Computed values

Task: estimate the r2SCAN + SOC result for hole-type charge carriers in CsLiSO4 (Pnma, No. 62).
Answer: Seebeck coefficient (1e+18 cm⁻³ doping, 600 K) 803 uV/K, Seebeck coefficient (1e+19 cm⁻³ doping, 600 K) 605 uV/K, Seebeck coefficient (1e+20 cm⁻³ doping, 600 K) 407 uV/K and Seebeck coefficient (1e+21 cm⁻³ doping, 600 K) 213 uV/K